First-principles data

ZnGaInO4 (space group P2/m), H–N complex (H_{i}–N_{O}), long-range-ordered alloy by PBE0 (remark: N_O–H_i(+5) may not be converged) → trap level E_t − E_v (5+/0) 1.06 eV
Mg2ZnP2 (space group P3m1), P on Zn's site by r2SCAN with HSE06 band edges → trap level E_t − E_v (2−/3−) 0.89 eV, trap depth E_c − E_t (2−/3−) 0.76 eV
RbC4N5 (space group P21/c), S on N's site, site 4e at 0.12 0.63 0.91 by hybrid DFT (HSE06) → trap level E_t − E_v (+/0) 3.09 eV, trap depth E_c − E_t (+/0) 1.91 eV
rutile HfO2 (space group P42/mnm), Nb replacing Hf by hybrid DFT (HSE06) → trap level E_t − E_v (2−/3−) 5.61 eV, trap depth E_c − E_t (2−/3−) 0.03 eV
orthorhombic SnSrO3 (space group Pnma), Sn interstitial by hybrid DFT (HSE06) (remark: further charges may be stable) → trap level E_t − E_v (4+/2+) 2.20 eV, trap depth E_c − E_t (4+/2+) 1.34 eV, trap level E_t − E_v (2+/+) 3.46 eV, trap depth E_c − E_t (2+/+) 0.08 eV, trap level E_t − E_v (+/0) 3.51 eV, trap depth E_c − E_t (+/0) 0.02 eV
wurtzite AlN (space group P63mc), Mg on Al's site by DD-RSH-CAM (remark: further charges may be stable) → trap level E_t − E_v (0/−) 1.36 eV, trap depth E_c − E_t (0/−) 5.11 eV; vs measured: AlN (P63mc): defect level above the valence band = 630 meV (for Mg, acceptor), defect level above the valence band = 510 meV (for Mg, acceptor, approximate value, optical and electrical measurements)